Computed values

With HSE06, we obtain for Ga on Si's site next to S on O's site in α-quartz SiO2 (P3221) (remark: Ga_Si–S_O(+3) has rearranged away from the named sites; Ga_Si–S_O(+3) may not be converged; S_O(+2) may not be converged; the host may rearrange around S_O(+2)) a complex binding energy for Fermi energy at the valence band edge (positive if bound) of 4.65 eV.
With HSE06, we obtain for the O–Al complex (O_i–Al_Y) in bixbyite Y2O3 a complex binding energy for Fermi level at the host's own trapped hole's level (positive if bound) of 0.34 eV, a complex binding energy for Fermi energy at mid-gap (positive if bound) of 0.20 eV, a complex binding energy for Fermi energy at the conduction band edge (positive if bound) of -0.15 eV and a complex binding energy for neutral pair from neutral constituents (positive if bound) of 0.81 eV.
Calculations on a vacancy of Mo next to a vacancy of S in 2H-MoS2 (P63/mmc) with HSE06 (remark: v_Mo–v_S(-3) may not be converged; v_Mo(-3) may not be converged) yield a complex binding energy for Fermi energy at the conduction band edge (positive if bound) of 1.53 eV.
With r2SCAN, we obtain for the Ga–Zn complex (Ga_i–Zn_Ga) in wurtzite GaN (P63mc) (remark: Zn_Ga–Ga_i(+2) has rearranged away from the named sites) a complex binding energy for Zn_Ga^{-} + Ga_i^{3+} ⇌ (Zn_Ga–Ga_i)^{2+} (positive if bound) of 3.45 eV.
With HSE06, we obtain for C on As's site next to a vacancy of Ga in zinc-blende GaAs (F-43m) (remark: C_As–v_Ga(0) can rearrange into a lower defect; the host may rearrange around C_As–v_Ga(0); C_As–v_Ga can rearrange into a lower defect; v_Ga can rearrange into a lower defect) a complex binding energy for Fermi energy at the valence band edge (positive if bound) of 0.08 eV and a complex binding energy for neutral pair from neutral constituents (positive if bound) of 0.08 eV.
Calculations on the Be–B complex (Be_C–B_C) in C (Fd-3m) with HSE06 yield a complex binding energy for B_C^{-} + Be_C^{+} ⇌ (B_C–Be_C)^{0} (positive if bound) of 2.02 eV, a complex binding energy for B_C^{-} + Be_C^{0} ⇌ (B_C–Be_C)^{-} (positive if bound) of 1.42 eV and a complex binding energy for B_C^{-} + Be_C^{-} ⇌ (B_C–Be_C)^{2-} (positive if bound) of -0.96 eV.
With HSE06, we obtain for the vacancy–Si complex (V_O–Si_Ga) in β-Ga2O3 (C2/m) (remark: Si_Ga–v_O(+3) has rearranged away from the named sites) a complex binding energy for Si_Ga^{+} + V_O^{2+} ⇌ (Si_Ga–V_O)^{3+} (positive if bound) of -0.53 eV.
Calculations on the H–Si complex (H_i–Si_Al) in corundum (Al2O3) with HSE06 (remark: Si_Al–H_i(-2) has rearranged away from the named sites; some electrons of Si_Al(-3) may be the host's own) yield a complex binding energy for Fermi energy at the conduction band edge (positive if bound) of 0.96 eV.
Calculations on N on O's site next to Si on Hf's site in monoclinic HfO2 (P21/c) with r2SCAN yield a complex binding energy for N_O^{2+} + Si_Hf^{0} ⇌ (N_O–Si_Hf)^{2+} (positive if bound) of 1.79 eV and a complex binding energy for N_O^{-} + Si_Hf^{0} ⇌ (N_O–Si_Hf)^{-} (positive if bound) of 0.46 eV.
With HSE06, we obtain for Mg on Si's site next to Mg on Si's site in β-Si3N4 (P63/m) (remark: the host may rearrange around Mg_Si–Mg_Si(0)) a complex binding energy for neutral pair from neutral constituents (positive if bound) of 1.82 eV.
With HSE06, we obtain for P on Ge's site next to interstitial H in α-quartz GeO2 (P3121) (remark: the host may rearrange around P_Ge–H_i(0)) a complex binding energy for neutral pair from neutral constituents (positive if bound) of 2.05 eV.
With PBE0, we obtain for Al on Ga's site next to Hf on In's site in InGaZnO4 (P2/m) (an ordered alloy) a complex binding energy for Al_Ga^{0} + Hf_In^{+} ⇌ (Al_Ga–Hf_In)^{+} (positive if bound) of 0.06 eV.
With r2SCAN, we obtain for the H–vacancy complex (H_i–V_Si) in sinoite (Si2N2O) (remark: the host may rearrange around v_Si–H_i(+1); v_Si can rearrange into a lower defect) a complex binding energy for V_Si^{0} + H_i^{+} ⇌ (V_Si–H_i)^{+} (positive if bound) of 2.09 eV.
Calculations on the Zr–Ge complex (Zr_La–Ge_La) in hexagonal La2O3 (P-3m1) with HSE06 yield a complex binding energy for Fermi energy at mid-gap (positive if bound) of 0.30 eV and a complex binding energy for Fermi energy at the conduction band edge (positive if bound) of -0.24 eV.
With HSE06, we obtain for the vacancy–Si complex (V_O–Si_Hf) in hafnium zirconium oxide HfZrO4 (Pc) (atomically ordered alloy) (remark: some electrons of Si_Hf(-2) may be the host's own) a complex binding energy for Fermi energy at the conduction band edge (positive if bound) of 0.22 eV.
Calculations on the Sb–In complex (Sb_Ge–In_Ge) in diamond-cubic Ge with HSE06 yield a complex binding energy for In_Ge^{-} + Sb_Ge^{+} ⇌ (In_Ge–Sb_Ge)^{0} (positive if bound) of 0.43 eV.
Calculations on C on B's site next to O on N's site in BN (F-43m) with HSE06 (remark: C_B–O_N(-3) has rearranged away from the named sites; some electrons of C_B–O_N(-3) may be the host's own) yield a complex binding energy for C_B^{-} + O_N^{-} + e⁻ ⇌ (C_B–O_N)^{3-} (positive if bound) of 2.16 eV.
Calculations on the F–C complex (F_i–C_Si) in zincblende SiGe (F-43m) (atomically ordered alloy) with r2SCAN (remark: C_Si–F_i(+1) can rearrange into a lower defect; C_Si(0) can rearrange into a lower defect; F_i(+1) can rearrange into a lower defect; F_i can rearrange into a lower defect) yield a complex binding energy for C_Si^{0} + F_i^{+} ⇌ (C_Si–F_i)^{+} (positive if bound) of 0.34 eV.
Calculations on the vacancy–Sc complex (V_Si–Sc_Si) in 4H-SiC with r2SCAN (remark: Sc_Si–v_Si(-4) may not be converged; Sc_Si–v_Si can rearrange into a lower defect; v_Si can rearrange into a lower defect) yield a complex binding energy for Sc_Si^{-} + V_Si^{3-} ⇌ (Sc_Si–V_Si)^{4-} (positive if bound) of -0.95 eV.
Calculations on the vacancy–N complex (V_P–N_P) in zincblende GaP with HSE06 (remark: N_P–v_P(-3) can rearrange into a lower defect; N_P–v_P can rearrange into a lower defect; v_P(-3) can rearrange into a lower defect; v_P can rearrange into a lower defect; a lower state of v_P(-3) may be missing) yield a complex binding energy for N_P^{0} + V_P^{3-} ⇌ (N_P–V_P)^{3-} (positive if bound) of 0.39 eV.
With r2SCAN, we obtain for the Sc–C complex (Sc_Zr–C_O) in monoclinic ZrO2 (remark: C_O(+6) may not be converged) a complex binding energy for C_O^{6+} + Sc_Zr^{-} ⇌ (C_O–Sc_Zr)^{5+} (positive if bound) of 1.72 eV.
With HSE06, we obtain for the vacancy–vacancy complex (V_O–V_O) in ZrSiO4 (I41/amd) a complex binding energy for V_O^{2+} + V_O^{2+} ⇌ (V_O–V_O)^{4+} (positive if bound) of 0.98 eV, a complex binding energy for V_O^{0} + V_O^{+} ⇌ (V_O–V_O)^{+} (positive if bound) of 1.26 eV, a complex binding energy for V_O^{0} + V_O^{0} ⇌ (V_O–V_O)^{0} (positive if bound) of 0.35 eV, a complex binding energy for V_O^{-} + V_O^{-} ⇌ (V_O–V_O)^{2-} (positive if bound) of 0.41 eV and a complex binding energy for V_O^{2-} + V_O^{-} ⇌ (V_O–V_O)^{3-} (positive if bound) of 0.20 eV.
Calculations on In on Sn's site next to a vacancy of Sn in alpha-SnO (P4/nmm) with r2SCAN yield a complex binding energy for In_Sn^{-} + V_Sn^{2-} ⇌ (In_Sn–V_Sn)^{3-} (positive if bound) of -0.29 eV.
With PBE0, we obtain for the F–O complex (F_i–O_F) in fluorite CaF2 (remark: O_F–F_i(+2) has rearranged away from the named sites; the host may rearrange around O_F(+2)) a complex binding energy for O_F^{2+} + F_i^{0} ⇌ (O_F–F_i)^{2+} (positive if bound) of 1.34 eV.